DFT results

TaRh2Ga intermetallic in No. 139 by PET-OMat-S (machine-learned potential) → unit cell volume (Z = 2) 120.3 Å³
ordered Sn0.5Ge0.25Si0.25 in No. 160 by GFN1-xTB (tight binding) → cell volume V (hexagonal axes) 334.9 Å³, number of atoms in the cell 12
Ba3Sn2PbO9 (barium tin lead oxide) in No. 164 by DFT-PBEsol → cell volume 218.2 Å³, number of atoms in the cell 15, volume per atom 14.55 Å³
NbAl intermetallic in No. 65 by DFT (r2SCAN) → unit cell volume 66.72 Å³, number of formula units Z 2, volume per atom 16.68 Å³
Pb2ZnO2Cl2 in C2/m by rVV10 → unit cell volume (Z = 2) 289.0 Å³
Hf6VAs2 (hafnium vanadium arsenide) in No. 189 by DFT (r2SCAN) → cell volume 172.9 Å³, number of atoms in the cell 9, volume per atom 19.21 Å³
MgMn6Sn3Ge3 (magnesium manganese tin germanide) in No. 187 by PET-OMat-S (machine-learned potential) → volume of the unit cell 209.6 Å³, number of atoms in the cell 13
Na2SrO2 (sodium strontium oxide) in No. 164 by PBEsol+D3 → unit cell volume 73.02 Å³, number of formula units Z 1, volume per atom 14.60 Å³